[OFR2] SnRaO₃ (Pm3̄m, cubic) (remark: doubtful): reciprocal of the direction-averaged inverse hole effective mass = 1.073 m0
[r2SCAN meta-GGA] AgTi₅Sb₃ (P6₃/mcm, hexagonal): volume magnetization μ0M = 0.039 T, spin polarization at the Fermi level = -6 %
[evGW0@r2SCAN] InTlSr₂BrCl₅ (P1, triclinic): theoretical band gap = 6.01 eV
[r2SCAN shifted to the HSE06 gap] SrCs₂P₄O₁₂ (I4̄, tetragonal): long-wavelength limit of the optical refractive index n∞ = 1.56, optical permittivity ε_opt = 2.43, index of refraction at 589 nm = 1.57, long-wavelength refractive-index anisotropy = 0.018, Δn(589 nm) = 0.018, Abbe number = 78
[DFT (PBEsol)] NaHS (Pmc2₁, orthorhombic): lowest photon energy hν with α ≥ 10 μm⁻¹ = 5.036 eV, reflectance at 589 nm = 8.119 %, index of refraction at 589 nm = 1.797, Im(ñ) at 589 nm = 0.000, index of refraction at 193 nm = 2.262, Im(ñ) at 193 nm = 0.901
[DFT (PBEsol)] ULi₄O₅ (I4/m, tetragonal), (001) in-plane biaxial strain of +2.25%, no out-of-plane cell relaxation (remark: without LO-TO splitting): highest phonon wavenumber at q = 0 (without LO–TO splitting) = 692 cm^-1
[r2SCAN+rVV10] Ba2FeSbSe5 (Pnma): energy above the hull (EAH) = 0.0 meV atom⁻¹, cohesive energy per atom = 4.18 eV/atom, mass density = 5.30 g cm⁻³, formation energy E_f calculated with spin–orbit coupling (SOC) = -1.322 eV/atom
[r2SCAN meta-GGA] K₂PbO₆H₆ (R3̄, rhombohedral): electric field gradient Vzz at K = -0.64 ×10²¹ V/m², K-site field-gradient asymmetry parameter = 0.00, magnitude of CQ(K) = 0.939 MHz, frequency of the uppermost K NQR line = 0.470 MHz, electric field gradient Vzz at Pb = -3.34 ×10²¹ V/m², Pb-site field-gradient asymmetry parameter = 0.00
[HSE06+D3] InGe₂Se (P3m1, trigonal): average volume per atom = 25.1 Å3/atom
[DFT (PBEsol)] Hf₃Al₂YC₅N (P1, triclinic), keeping the YSc₂Hf₃C₅N lattice: DOS within ~0.4 eV of EF = 0.416 states/eV per atom
[HSE06 hybrid DFT] BiSiSe3 (R-3), P on Se's site: (0/-) charge transition level above the VBM = 0.02 eV, (0/-) charge transition level below the CBM = 1.28 eV
[MS0] ZrSc₃Sb₂ (P4̄m2, tetragonal): average volume per atom = 23.3 Å3/atom
[r2SCAN meta-GGA] NaKS (Pnma, orthorhombic): 44 component of the elastic stiffness tensor in Voigt notation = 22.0 GPa, 55 component of the elastic stiffness tensor in Voigt notation = 16.4 GPa, 66 component of the elastic stiffness tensor in Voigt notation = 19.1 GPa
[r2SCAN meta-GGA] Fe₃Mn₉Y (C2/m, monoclinic): average net Bader charge per Y atom = 1.64 e, average net Bader charge per Mn atom = 0.01 e, average net Bader charge per Fe atom = -0.56 e
[r2SCAN meta-GGA] TiCu4Zn5 (P4/mmm): incompressibility = 130 GPa
[r2SCAN meta-GGA] In₉Mg₃Ca (C2/m, monoclinic): electric field gradient Vzz at Ca = 0.39 ×10²¹ V/m², Ca-site field-gradient asymmetry parameter = 0.04, magnitude of CQ(Ca) = 0.384 MHz, frequency of the uppermost Ca NQR line = 0.082 MHz